Computed values

Task: estimate the MACE-MPA-0 (machine-learned potential) result for BaIrRhO<sub>6</sub> in #149.
Answer: min. optical phonon freq. at Γ (imag. as negative) 78.64 cm-1

Task: estimate the r2SCAN+U result for Cu<sub>2</sub>NiO<sub>4</sub> in #88.
Answer: ΔE to next VB (same spin) 0.33 eV

Q: What does r²SCAN give for SrCu<sub>2</sub>In<sub>5</sub> in #71?
A: The atomic volume is 22.9 Å3/atom.

Task: estimate the r²SCAN result for PdIn<sub>6</sub>Sn<sub>2</sub> in #38.
Answer: reflectance at 450 nm 80 %, reflectance at 550 nm 81 %, reflectance at 633 nm 82 % and reflectance at 650 nm 82 %

Q: What does r2SCAN+U give for BaMnF4 in Cmc21?
A: The average frequency weighted by the Ba partial VDOS is 97 cm-1, the average frequency weighted by the Mn partial VDOS is 210 cm-1 and the average frequency weighted by the F partial VDOS is 237 cm-1.

Task: estimate the r²SCAN result for La3BeAlS7 in P63.
Answer: electron eff. mass (ab plane) 0.98 m_0 and electron effective mass along c 2.4 m_0

Task: estimate the HSE06 + spin-orbit coupling result for Y3SbO3 in C2/m.
Answer: intrinsic Seebeck coefficient at 600 K 737 uV/K and intrinsic Seebeck coefficient at 900 K 522 uV/K

Q: What does r²SCAN give for Sc<sub>5</sub>HfPd<sub>4</sub> in #123?
A: The position of the reflectivity dip is 400 nm and the minimum reflectance of the dip is 27 %.